Simulation summary

CuAu₄In₄ (I4̄2m) | DFT-r2SCAN | conventional cell volume 391.9 Å³ | number of formula units Z 2
Ba₆As₃O₂ (I4/mmm) | r²SCAN+rVV10 | conventional cell volume (Z = 2) 703.6 Å³
CoPtGeSi₃ (R3m) | DFT-HSE06 | conventional cell volume (hexagonal axes, 18 atoms) 261.3 Å³
Mg3Ag2In (P4/mmm) | r²SCAN+SOC | conventional cell volume 116.9 Å³ | number of formula units Z 1 | volume per atom 19.48 Å³
rutile MnF2 (P42/mnm) | r²SCAN+rVV10 | conventional cell volume 77.16 Å³ | number of formula units Z 2
RbAuSe2S (C2/c) | r²SCAN+rVV10 | conventional cell volume (Z = 4) 579.0 Å³ | volume per atom 28.95 Å³
NaAlSi (P4/nmm) | DFT-r2SCAN | conventional cell volume (6 atoms) 123.5 Å³
HfZr₇C₅N₃ (Cm) | DFT-r2SCAN | conventional cell volume 404.1 Å³ | number of formula units Z 2 | volume per atom 12.63 Å³
Pb₄Se₃Te (Pmmm) | DFT-PBEsol | conventional cell volume 237.6 Å³ | number of formula units Z 1 | volume per atom 29.69 Å³
SrSn₂ (C2/m) | DFT-r2SCAN | conventional cell volume (6 atoms) 199.1 Å³
Pd2NiPt3Si4 (Amm2) | DFT-r2SCAN | conventional cell volume 276.2 Å³ | number of formula units Z 2
CaCuIrO₅ (P1) | DFT-r2SCAN | conventional cell volume 191.5 Å³ | number of formula units Z 2
HfSi₅N₈ (I4̄) | PET-OMat-S (machine-learned potential) | conventional cell volume (28 atoms) 299.0 Å³
GePb3SiC4Sn (P1) | DFT-PBEsol | conventional cell volume 178.5 Å³ | number of atoms in the cell 10
Na₃YBr₆ (sodium yttrium bromide) (P2₁/c) | r²SCAN+rVV10 | conventional cell volume 572.8 Å³ | number of atoms in the cell 20 | volume per atom 28.64 Å³
CsBiGeS₄ (P2₁/c) | SCAN | conventional cell volume (28 atoms) 823.2 Å³